Calculated properties

Within HSE, CaSnTeO6 in P312 (+1% uniaxial strain along [1-100]) is found to have a calculated minimum vertical band gap of 4.860 eV, a direction-averaged hole mass m$_h$ (harmonic mean) of 3.725 m_e, a total energy per atom referenced to zero strain of 0.642 meV/atom and a tension-positive uniaxial stress of 1.894 GPa.
Within r²SCAN, layered antiperovskite Li7O2Br3 in I4/mmm is found to have an energy above hull (E$_{hull}$) of 23 meV/atom, an E$_{coh}$ per atom of 3.57 eV/atom and a mass density of 3.18 g cm⁻³.
Within r²SCAN+rVV10, orthorhombic Ba$_2$ZnP$_2$ in Ibam, #72 is found to have a C$_{11}$ of 82.4 GPa, a C$_{12}$ of 29.6 GPa, a C$_{13}$ of 27.7 GPa, a C$_{22}$ of 91.1 GPa, a C$_{23}$ of 19.3 GPa and a C$_{33}$ of 92.7 GPa.
K5LiSbAs in R3m was studied in r²SCAN, where its cell volume per atom equals 35.1 Å3/atom.
triclinic C$_{10}$H$_7$NO$_2$ in P$\bar{1}$, #2 was studied in r²SCAN+rVV10, where its energy above hull (E$_{hull}$) equals 269 meV/atom, its E$_{coh}$ per atom equals 5.32 eV/atom and its mass density equals 1.51 g cm⁻³.
Within SevenNet-0 (machine-learned potential), trigonal AgTlGeF$_6$ in P312, #149 (-4.5% biaxial strain in the (0001) plane) is found to have a total energy per atom referenced to zero strain of 13.28 meV/atom and an average in-plane normal stress (+ tensile, − compressive) of -2.387 GPa.
Within r²SCAN, orthorhombic Mg$_2$Co$_5$B$_4$ in Fmmm, #69 is found to have a spectral reflectance R(λ) at 450 nm of 44 %, a spectral reflectance R(λ) at 550 nm of 48 %, a spectral reflectance R(λ) at 633 nm of 51 % and a spectral reflectance R(λ) at 650 nm of 51 %.
Mg3HgTe4 in P-43m was studied in r²SCAN+rVV10 and r²SCAN, where its position of the strongest Raman peak equals 125 1/cm, its percentage of the total Raman spectral area in the strongest line equals 81, its Raman efficiency dS/dΩ of the most intense line equals 1600 ×10⁻⁹ per cm per sr, its sum of the scattering efficiencies of all Raman lines equals 1900 ×10⁻⁹ per cm per sr and its mean ε$_∞$ equals 6.29.